{"formula": "Ni2Al", "sg": "I4/mmm", "xc": "BLYP", "volume of the unit cell [Å³]": 72.78, "number of formula units Z": 2}
{"formula": "cubic NaCaAs", "sg": "F-43m, no. 216", "xc": "PET-OMat-S (machine-learned potential)", "volume of the unit cell (Z = 4) [Å³]": 337.5}
{"formula": "Li3YAs2", "sg": "P-3m1", "xc": "PET-MAD-S 1.6 (machine-learned potential)", "volume of the unit cell (6 atoms) [Å³]": 104.9}
{"formula": "tetragonal TiGa2Al", "sg": "I-4m2, no. 119", "xc": "PBEsol", "volume of the unit cell (8 atoms) [Å³]": 122.3}